formula, space group, system, theory, remark, total-energy difference E − E(ordered P4̄3m) [meV atom⁻¹]
ScB3N4, Amm2, Ima2 order, B3PW91, doubtful: it includes the strain energy of another functional's geometry, -225.2